DFT results

Ti3P (I-4, #82), partner: sapphire(0001); r2SCAN+rVV10; Wad on sapphire(0001) (r²SCAN+rVV10) 1.90 J/m²